Simulation summary

orthorhombic MoRuSi (molybdenum ruthenium silicide) (Pnma) by DFT-HSE06 -> calculated band gap 0.00 eV
tetragonal SrPd4Sb2 (strontium palladium antimonide) (P4_2/mnm) by DFT-r2SCAN (remark: metallic, and in good metals electrons carry most of the heat) -> bulk over shear modulus 3.08, longitudinal sound speed 4.14 km/s, transverse sound speed 1.97 km/s, mean sound speed 2.22 km/s, Debye temperature 242 K, minimum lattice thermal conductivity 0.61 W/(m K)
monoclinic intermetallic Ag3In2Ga2 (C2/m) by DFT-r2SCAN -> reflectance (450 nm) 76 %, reflectance (550 nm) 74 %, reflectance (633 nm) 75 %, reflectance (650 nm) 74 %
Sr2OsO5(OH) (P1) by DFT-r2SCAN -> energy above hull 0.0 meV/atom, cohesive energy 5.13 eV/atom, density 5.79 g/cm³, formation energy with spin-orbit coupling -2.020 eV/atom
rhombohedral Hf2C (hafnium carbide) (R-3m) by DFT-r2SCAN -> elastic constant (C11) 293 GPa, elastic constant (C12) 72.4 GPa, elastic constant (C13) 70.2 GPa, elastic constant (C33) 257 GPa, elastic constant (C44) 32.2 GPa, elastic constant (C14) -36.7 GPa
MoC(10-10)/RbErO2(0001) by r2SCAN+rVV10 -> shortest distance across 3.35 Å, interface dipole 3.97 eV
triclinic ZrSnSiGeO7 (P1) by DFT-HSE06 -> calculated smallest direct gap 4.187 eV
Na4Pu3AsS8 (R-3m) by DFT-r2SCAN -> energy above hull 43 meV/atom, cohesive energy 4.12 eV/atom, density 5.22 g/cm³, formation energy with spin-orbit coupling -1.576 eV/atom
orthorhombic NpIBr3 (Pmma) by r2SCAN+rVV10 -> electrons per atom (filled shells, Np 6d) 2.2, electrons per atom (filled shells, Np 5f) 3.9, band centre from the valence band top (filled shells, Np 5f) -1.08 eV, electrons per atom (filled shells, I 5p) 5.1, band centre from the valence band top (filled shells, I 5p) -1.04 eV, electrons per atom (filled shells, Br 4p) 5.2
orthorhombic intermetallic Zr3Al (Pmmn) by DFT-HSE06 -> density of states within about 0.2 eV of the Fermi level 0.595 states/eV per atom
chalcopyrite InLiS2 by OFR2 (remark: doubtful: it includes the strain energy of another functional's geometry) -> formation energy -1.05 eV per atom
olivine-type Ca2SiSe4 by r2SCAN+rVV10 -> highest phonon frequency 462 cm-1, highest longitudinal phonon frequency at gamma 462 cm-1, mean phonon frequency 179 cm-1, Debye temperature of the mean phonon frequency 344 K, widest phonon gap 131 cm-1, zero point energy 33.4 meV/atom
kononovite (NaMgSO4F) by DFT-r2SCAN -> electron Frohlich coupling 4.32, electron polaron binding 214 meV, electron polaron mass 1.5 m_e, hole Frohlich coupling 17.7, mean longitudinal polar phonon 46 meV
tetragonal CrTaO4 (chromium tantalum oxide) (I4_1md) by DFT-r2SCAN -> free path beyond which half of the heat is carried at 300 K by the Boltzmann equation in r2SCAN 80.8 nm, share of the heat-carrying phonons' scattering that is by four-phonon collisions at 300 K by the Boltzmann equation in r2SCAN 4.9 %
GaAl4P5 (Imm2), (152) surface, ending in GaAl4P5 over GaAl4P5, from the bulk band edges by DFT-r2SCAN -> surface ionization energy 5.87 eV
monoclinic Ba2Ti13O22 (barium titanium oxide) (Cc), (0 1 0) surface by r2SCAN+U -> adsorption energy of H on an anion 0.10 eV
rhombohedral CsNbCl6 (cesium niobium chloride) (R-3), at 8 GPa by DFT-HSE06 -> calculated smallest direct gap 3.279 eV
hexagonal Lu5Ni19B6 (lutetium nickel boride) (P6/mmm) by DFT-r2SCAN -> reflectance (450 nm) 58 %, reflectance (550 nm) 61 %, reflectance (633 nm) 62 %, reflectance (650 nm) 62 %
tetragonal Ti2VPtC (titanium vanadium platinum carbide) (P4/mmm) by DFT-r2SCAN -> plasma frequency 3.48 eV, rms Fermi velocity 3.56 ×10⁵ m/s, resistivity times mean free path 15.9 ×10⁻¹⁶ Ω m², lowest plasma frequency 2.78 eV, highest plasma frequency 4.57 eV, resistivity times mean free path along best axis 9.74 ×10⁻¹⁶ Ω m²
hexagonal La5Pb3As (lanthanum lead arsenide) (P6_3/mcm) by DFT-r2SCAN -> shear modulus 29 GPa, Young's modulus 73 GPa
tetragonal AgAlSe2 (silver aluminum selenide) (P4_2/m), mobile electrons by r2SCAN + spin-orbit coupling -> highest power factor over relaxation time (with a coefficient of at least 100 microvolt per K, 300 K) 3.8 ×10¹⁰ W/(m K² s), highest power factor over relaxation time (with a coefficient of at least 100 microvolt per K, 600 K) 18 ×10¹⁰ W/(m K² s)
triclinic C14H26N4 (P-1) by r2SCAN + spin-orbit coupling -> valence spin splitting 0.00 meV, valence spin splitting coefficient α 0.00 eV Å, conduction spin splitting 0.00 meV, conduction spin splitting coefficient α 0.00 eV Å
tetragonal La2CuTi3O10 (lanthanum copper titanium oxide) (I-4m2) by DFT-r2SCAN -> energy above hull 60 meV/atom, cohesive energy 6.55 eV/atom, density 5.59 g/cm³
Sr4CoTaO8 (Cmmm), at 300 K by r2SCAN+U -> lattice thermal conductivity within one 100 nm grain (a) 4.8 W/(m K), lattice thermal conductivity within one 100 nm grain (b) 3.5 W/(m K), lattice thermal conductivity within one 100 nm grain (c) 4.6 W/(m K)